Calculated properties

Compound & Symmetry & Case & Functional & Remark & Result \\
\hline
CsAgS & P4/nmm & - & PBEsol on HSE06 bands with spin–orbit coupling & - & direction-averaged μ$_{e}$ at 300 K 94.57 cm²/Vs; μ$_{n}$ (⊥ c, T = 300 K) 99.83 cm²/Vs; c-axis electron mobility at 300 K 84.06 cm²/Vs \\
MnP2O7 & P21/c & - & DFT-HSE06 & - & theoretical band gap E$_{g}$ 2.93 eV \\
trigonal titanium tantalum nitride TiTaN & P3m1 & - & PBEsol with spin–orbit coupling & - & resistivity temperature coefficient α at 300 K 0.43 % per K; resistivity ρ at T = 77 K 2.2 micro-ohm cm; 8 nm wire resistivity at 300 K along the best of three axes 41 micro-ohm cm; current-weighted electron mean free path at 300 K 12 nm; Drude relaxation time at 300 K 24 fs; electron thermal conductivity k$_{e}$ at 300 K (WF law) 32 W m⁻¹ K⁻¹ \\
Fe4Pt5 & I4/mmm & - & DFT-r2SCAN & - & cell volume per atom 14.2 Å³/atom \\
Y2TaRuSi2 & P-4m2 & - & DFT-r2SCAN & - & Y-site μ$_{spin}$ magnitude (incl. SOC) 0.16 μB \\
orthorhombic Al$_{2}$BeSiO$_{6}$ & Pnma & - & DFT-HSE06 & - & theoretical minimum direct band gap 7.98 eV \\
tetragonal sodium calcium titanium oxide Na$_{2}$CaTiO$_{4}$ & I$\bar{4}$2m & - & DFT-r2SCAN & - & occupation n_3d per Ti atom 2.1; normalized first moment of the occupied Ti 3d projected density of states about the VBM -1.77 eV; occupation n_2p per O atom 5.1; normalized first moment of the occupied O 2p projected density of states about the VBM -1.10 eV \\
Cu3Au-type Ir$_{3}$Zr & - & - & DFT-PBEsol & - & E$_{f}$ -0.74 eV/atom \\
L12 titanium trialuminide & - & +1.5% biaxial strain in the (001) plane, other dimensions held & DFT (LDA) & - & density of states within about 0.2 eV of the Fermi energy 0.613 states/eV per atom; Fermi-surface average of v$_{F}$ 5.085 10⁵ m/s \\
cubic intermetallic ZrRuFePb & F$\bar{4}$3m & - & DFT-PBEsol & - & lowest zone-center optical phonon frequency (negative if imaginary) 164.3 1/cm \\
La10Sb3Te3 & P-62m & - & r²SCAN+rVV10 & - & Fermi-level density of states 0.70 per eV per atom \\
Sn2GeAs4 & P-1 & - & r²SCAN+rVV10 & - & density 5.43 g cm⁻³; E$_{compound}$ − E$_{competing}$ phases 32 meV/atom; cohesive energy 3.37 eV/atom \\
orthorhombic GaCdON & Pca2$_{1}$ & - & DFT-r2SCAN & - & Fröhlich coupling constant α for electrons 0.507; polaron binding energy for electrons 32 meV; polaron-renormalized electron effective mass 0.16 m₀; α$_{h}$ 1.55; h⁺ polaron binding energy 100 meV; m$_{pol}$ (holes) 2.2 m₀ \\
monoclinic intermetallic NbPd$_{4}$Cu & C2/m & - & DFT-r2SCAN & - & Nb-4d N(E$_{F}$) per eV per Nb atom 1.09; Pd-4d N(E$_{F}$) per eV per Pd atom 0.24; Cu-3d N(E$_{F}$) per eV per Cu atom 0.15 \\
orthorhombic intermetallic Rb$_{2}$CdPb & Cmcm & - & HSE06+D3 & - & cell volume per atom 39.6 Å³/atom \\
SrCu2Ga3 & Cmcm & (100) surface & DFT-r2SCAN & on the SrGa side of (100), N next to Sr, H to Ga & DFT-r2SCAN energy of side-by-side NH$_{3}$ dissociation products -1.25 eV \\
orthorhombic intermetallic YPb$_{2}$ & Cmcm & +1.5% biaxial strain in the (100) plane, other dimensions held & DFT-PBEsol & - & theoretical band gap E$_{g}$ 0.00 eV \\
cubic ordered Ga$_{0.75}$Al$_{0.25}$P & P$\bar{4}$3m & self-trapped electron & DFT-r2SCAN & no self-trapped carrier was found & self-trapping energy E$_{ST}$ 0.00 eV \\
tetragonal lanthanum niobium manganese germanide LaNbMnGe$_{2}$ & I$\bar{4}$m2 & - & DFT-r2SCAN & - & real dielectric function ε$_{1}$(633 nm) 9.5; absorptive part ε$_{2}$ of the complex permittivity for 633 nm light 18 \\
hexagonal plutonium & P6$_{3}$/mmc & - & DFT-r2SCAN & - & intraband plasma frequency 2.16 eV; rms Fermi velocity ⟨v_F²⟩^(1/2) 1.44 ×10⁵ m/s; figure of merit ρ$_{0λ}$ 17.5 ×10⁻¹⁶ Ω m²; lowest Drude plasma frequency 1.92 eV; largest principal plasma frequency 2.58 eV; product of bulk resistivity and mean free path (ρ$_{0λ}$) along the optimal axis 13.4 ×10⁻¹⁶ Ω m² \\
CaAgAsO4 & Cmcm & - & DFT-r2SCAN & - & heat capacity per unit mass at constant volume and 298 K 0.475 J/(g K) \\
molybdenum (110)/polar orthorhombic hafnia-structured hafnium oxide (100) interface & - & - & r²SCAN+rVV10 with HSE06 band edges & - & n-SBH 1.75 eV \\
orthorhombic cobalt nickel copper hydride Co$_{2}$Ni$_{6}$Cu$_{2}$H$_{5}$ & Cmmm & - & DFT-r2SCAN & - & density 8.13 g cm⁻³; E$_{compound}$ − E$_{competing}$ phases 31 meV/atom; cohesive energy 3.77 eV/atom; N(E$_{F}$) 0.44 per eV per atom \\
amorphous HfO2 & - & interstitial B, mean over sites & DFT-HSE06 & this method missed its lab check; a learned potential made the glass; only 2 of 6 sites gave a value & +2 → +1 charge transition level above the valence band top, atoms fixed in the relaxed structure of charge state +2 4.86 eV; vertical charge transition level below the CBM, charge +2 to +1 0.88 eV \\
Ti2Co & I4/mmm & -1.2% uniaxial strain along [110] & r²SCAN-L & - & net magnetization 0.15 μ_B/atom \\
monoclinic sodium iron sulfide Na$_{3}$FeS$_{3}$ & P2$_{1}$/c & - & DFT-r2SCAN & - & energy separation to the next valence band of the same spin 0.00 eV \\
AcMg6In2 & P4/mmm & - & DFT-r2SCAN & - & occupation n_5p per In atom 3.0; DOS-weighted average of E − E$_{F}$ over occupied In 5p states -2.16 eV \\
orthorhombic intermetallic Fe$_{3}$Ni$_{3}$Al$_{2}$ & Pmmm & - & DFT-r2SCAN & - & unscreened intraband plasma energy 5.23 eV; lowest unscreened intraband plasma energy over electric-field directions 4.87 eV; position of the lowest plasmon resonance 16.82 eV; −ε$_{1}$/ε$_{2}$ at 633 nm 0.10; solar absorptance of an opaque sample 39 %; luminous transmittance T$_{lum}$ for a 10 nm thin film 27 % \\
orthorhombic intermetallic CaPt$_{2}$Ga$_{4}$ & Pnma & - & DFT-r2SCAN & - & E$_{f}$ -0.77 eV/atom \\
orthorhombic Zn$_{4}$HgSe$_{4}$Te & Imm2 & - & DFT-HSE06 & - & theoretical E$_{g}$^dir 1.375 eV \\
orthorhombic AuTe2I & Pmma & - & HSE06 with spin–orbit coupling & - & ratio of a-axis electrical conductivity to relaxation time at 300 K without doping 6.3 ×10¹⁸ per Ω m s; ratio of a-axis electrical conductivity to relaxation time at 600 K without doping 6.0 ×10¹⁸ per Ω m s; ratio of a-axis electrical conductivity to relaxation time at 900 K without doping 6.0 ×10¹⁸ per Ω m s; intrinsic b-axis conductivity normalised by the relaxation time τ at 300 K 33 ×10¹⁸ per Ω m s; intrinsic b-axis conductivity normalised by the relaxation time τ at 600 K 39 ×10¹⁸ per Ω m s; intrinsic b-axis conductivity normalised by the relaxation time τ at 900 K 47 ×10¹⁸ per Ω m s \\
monoclinic sodium dysprosium bismuth sulfide Na$_{2}$DyBiS$_{4}$ & P2/m & - & DFT-HSE06 & 4f levels left out & theoretical band gap E$_{g}$ 2.73 eV \\